r²SCAN+rVV10 predicts that Y$_2$MnTe$_4$ in Fd-3m has a phonon entropy at 50 K of 53.2 J/(mol K), a phonon entropy at 100 K of 130.2 J/(mol K), a phonon entropy at 200 K of 236.6 J/(mol K), a phonon entropy at 298 K of 303.1 J/(mol K), a phonon entropy at 600 K of 422.8 J/(mol K) and a phonon entropy at 1000 K of 511.7 J/(mol K).
r²SCAN+U predicts that FeP$_2$O$_7$ in P2$_1$/m has a phonon entropy at 50 K of 15 J/(mol K), a phonon entropy at 100 K of 50 J/(mol K), a phonon entropy at 200 K of 122 J/(mol K), a phonon entropy at 298 K of 182 J/(mol K), a phonon entropy at 600 K of 318 J/(mol K) and a phonon entropy at 1000 K of 434 J/(mol K).